Simulation summary

We ran r2SCAN+U shifted to the HSE06 gap on perovskite FeO$_{3}$Ti and found that its refractive index for 589 nm light polarised parallel to the a-axis is 2.76, its refractive index along the b axis at 589 nm is 2.68 and its refractive index n$_{c}$ at 589 nm is 2.75. Measurements on FeO3Ti (ilmenite, R-3) find a refractive index of 2.7 (at 589 nm, in the basal plane).

We ran r2SCAN+rVV10 shifted to the HSE06 gap on monoclinic Br$_{5}$CaRbZn (C2/c) and found that its refractive index for 589 nm light polarised at an angle of 11° to the a-axis is 1.76, its refractive index along the b axis at 589 nm is 1.77 and its principal index of refraction at λ = 589 nm with vibration direction 12° from c is 1.78.

We ran r2SCAN shifted to the HSE06 gap on PbScO(AsO4) (C2/c) and found that its n(589 nm) nearly ⊥ bc is 1.99, its refractive index along the b axis at 589 nm is 2.06 and its principal index of refraction at λ = 589 nm with vibration direction 8° from c is 2.06.

When monoclinic FeO$_{6}$TaZn$_{2}$ (P2$_{1}$/m) is calculated with r2SCAN+U shifted to the HSE06 gap, the refractive index along the b axis at 589 nm is 2.26, the refractive index for 589 nm light polarised at an angle of 31° to the a-axis is 2.31 and the principal index of refraction at λ = 589 nm with vibration direction 31° from c is 2.33.

When triclinic C$_{18}$H$_{13}$Br$_{3}$N$_{2}$O (P$\bar{1}$) is calculated with r2SCAN+rVV10 shifted to the HSE06 gap, the principal index of refraction at λ = 589 nm with vibration direction 27° from c is 1.68, the refractive index n at 28° from [010] (λ = 589 nm) is 1.92 and the refractive index for 589 nm light polarised at an angle of 39° to the a-axis is 2.17.

We ran r2SCAN+rVV10 shifted to the HSE06 gap on triclinic C$_{13}$H$_{11}$ClN$_{2}$O$_{2}$ (P$\bar{1}$) and found that its refractive index n at 23° from [010] (λ = 589 nm) is 1.70, its refractive index for 589 nm light polarised at an angle of 18° to the a-axis is 1.83 and its principal index of refraction at λ = 589 nm with vibration direction 22° from c is 2.11.

We ran r2SCAN+rVV10 shifted to the HSE06 gap on triclinic C$_{6}$H$_{5}$O$_{2}$N (P$\bar{1}$) and found that its refractive index n at 44° from [010] (λ = 589 nm) is 1.50, its refractive index for 589 nm light polarised at an angle of 24° to the a-axis is 1.95 and its principal index of refraction at λ = 589 nm with vibration direction 45° from c is 1.99.

When Hg2ReBr8 (C2/m) is calculated with r2SCAN+rVV10 shifted to the HSE06 gap, the refractive index for 589 nm light polarised at an angle of 16° to the a-axis is 2.41, the refractive index n at 15° from [010] (λ = 589 nm) is 2.46 and the principal index of refraction at λ = 589 nm with vibration direction 3° from c is 2.67.

When Ac5Bi2O10Cl (C2/m) is calculated with r2SCAN shifted to the HSE06 gap, the principal index of refraction at λ = 589 nm with vibration direction 5° from c is 2.05, the refractive index along the b axis at 589 nm is 2.09 and the n(589 nm) nearly ⊥ bc is 2.10.

We ran r2SCAN shifted to the HSE06 gap on monoclinic CaO$_{12}$Pu$_{3}$Rb$_{2}$ (C2) and found that its refractive index for 589 nm light polarised at an angle of 17° to the a-axis is 2.05, its refractive index along the b axis at 589 nm is 2.26 and its principal index of refraction at λ = 589 nm with vibration direction 49° from c is 2.35.

We ran r2SCAN+U+rVV10 shifted to the HSE06 gap on monoclinic Br$_{8}$CuMn$_{3}$ (C2/m) and found that its principal index of refraction at λ = 589 nm with vibration direction 6° from c is 2.03, its refractive index along the b axis at 589 nm is 2.17 and its n(589 nm) nearly ⊥ bc is 2.22.

We ran r2SCAN+rVV10 shifted to the HSE06 gap on rhombohedral Ba$_{3}$KNpS$_{6}$ (R$\bar{3}$c) and found that its RI at 589 nm (polarization ⊥ c) is 2.59 and its refractive index n$_{c}$ at 589 nm is 2.51.

We ran r2SCAN+U+rVV10 shifted to the HSE06 gap on Ca3VI8 (R-3m) and found that its RI at 589 nm (polarization ⊥ c) is 2.01 and its refractive index n$_{c}$ at 589 nm is 1.98.

When rhombohedral ordered Sr$_{0.25}$Ca$_{0.75}$Br$_{2}$ (R$\bar{3}$m) is calculated with r2SCAN+rVV10 shifted to the HSE06 gap, the RI at 589 nm (polarization ⊥ c) is 1.80 and the refractive index n$_{c}$ at 589 nm is 1.76.

We ran r2SCAN shifted to the HSE06 gap on orthorhombic AgGaS$_{2}$ (Pna2$_{1}$) and found that its refractive index for 589 nm light polarised parallel to the a-axis is 2.56, its refractive index along the b axis at 589 nm is 2.57 and its refractive index n$_{c}$ at 589 nm is 2.60. Measurements on AgGaS2 (I-42d) find a refractive index of 2.39 (single crystal, at 5300 nm, in the basal plane, 293 K) and a refractive index of 2.399 (at 1064 nm, along c, 298 K).

When monoclinic ordered K$_{0.5}$Li$_{1.5}$NpS$_{3}$ (C2/m) is calculated with r2SCAN shifted to the HSE06 gap, the principal index of refraction at λ = 589 nm with vibration direction 14° from c is 2.24, the refractive index for 589 nm light polarised at an angle of 23° to the a-axis is 2.51 and the refractive index along the b axis at 589 nm is 2.70.